Computed values

GGA-PBEsol run on cubic MgRuCoGe in F-43m, No. 216 (remark: without LO-TO splitting) finished: highest optical phonon frequency at Γ = 352 cm⁻¹